DFT results

Mn2CoFe3 (C2/m) ((001) biaxial strain, ε∥ = +1.6%, ε⊥ = 0) was studied in PBEsol+DMFT, where its γ equals 58.194 mJ/(mol K²).